We ran r2SCAN meta-GGA on a (01-18)-oriented Ca3Zn4ON4 surface in R-3m, rhombohedral and found that its surface ionization potential is 3.3 eV.

When Heusler Ni2TaGa is calculated with r2SCAN meta-GGA, the root-mean-square displacement of Ni along one axis at 298 K is 0.107 Å, the root-mean-square displacement of Ta along one axis at 298 K is 0.072 Å and the root-mean-square displacement of Ga along one axis at 298 K is 0.079 Å.

When a film of CdZnTe2(001) [P-4m2] [zincblende (100)] on AgLaOS(001) [P4/nmm] is calculated with r2SCAN+rVV10 with HSE06 band edges, the valence band offset (CdZnTe2 relative to AgLaOS) is 0.12 eV and the conduction band offset (CdZnTe2 relative to AgLaOS) is -0.74 eV.

When CdZn2Se3 in Cc, monoclinic is calculated with r2SCAN+rVV10, the elastic stiffness C44 is 20.7 GPa, the elastic stiffness C55 is 20.0 GPa, the elastic stiffness C66 is 26.8 GPa, the elastic stiffness C15 is 9.4 GPa, the elastic stiffness C25 is -8.7 GPa and the elastic stiffness C35 is 0.2 GPa.

When Cs3TlO3 in C2/m, monoclinic is calculated with r2SCAN+rVV10, the conduction-band effective mass is 0.53 m_e.

We ran DFT (PBEsol) on CsPbI3 in P4/mbm and found that its compression modulus is 17 GPa. When CsPbI3 (orthorhombic Pnma) is measured, the bulk modulus is 27.7 GPa (298 K, synchrotron XRD).

When chromium tantalate (CrTaO4) in I41md, tetragonal is calculated with r2SCAN meta-GGA, the magnetization M is 0.0 μB/atom.

When MnNbO3F in P21/m, monoclinic is calculated with r2SCAN+U, the mean-field estimate of the ordering temperature is 12 K, the total magnon bandwidth W_mag is 1.7 meV and the maximum magnon velocity is 0.82 km s⁻¹.

When Ta2Ru6B in Fm-3m is calculated with r2SCAN meta-GGA, the compression modulus is 301 GPa.

When a (211)-oriented Co5Ir4 surface in I4/mmm, tetragonal is calculated with r2SCAN meta-GGA, the work function is 4.8 eV.

When Ba4Co3NbO12 in P1 is calculated with r2SCAN+U, the me* (12° from a*) is 43 m_e.

We ran r2SCAN shifted to the HSE06 gap on Na2BaTiO4 in I-42m, tetragonal and found that its direct optical absorption onset E_onset at 1 μm⁻¹ is 6.12 eV, its theoretical blueshift of the absorption onset from the bandgap is 0.40 eV, its direct optical absorption onset E_onset at 10 μm⁻¹ is 6.36 eV, its direct contribution to the absorption coefficient at 589 nm is 0.00 per μm and its theoretical maximum power conversion efficiency of a 0.5 μm thick solar cell from direct absorption is 0.0 %.

When a native dysprosium interstitial (Dy(i)) in cubic dysprosium oxide is calculated with r2SCAN with HSE06 band edges (remark: 4f levels left out), the (0/1-) acceptor level above the valence band is 5.15 eV and the (0/1-) acceptor level below the conduction band is 0.33 eV.

We ran r2SCAN meta-GGA on NdNi2As2 in I4/mmm, tetragonal and found that its neodymium 5d occupation number per atom is 2.4, its Nd 5d-band center vs. EF (occupied states) is -3.09 eV, its nickel 3d occupation number per atom is 8.9, its Ni 3d-band center vs. EF (occupied states) is -2.13 eV, its arsenic 4s occupation number per atom is 1.6 and its As 4s-band center vs. EF (occupied states) is -12.30 eV.

When Pr3NbO7 in Cmcm is calculated with HSE06 hybrid DFT (remark: 4f levels left out), the theoretical smallest direct gap is 4.32 eV.

When a (001)-oriented K15Ga15O28(NH2)F3 surface in P1, triclinic is calculated with r2SCAN meta-GGA, the specific surface energy is 0.6 J/m^2.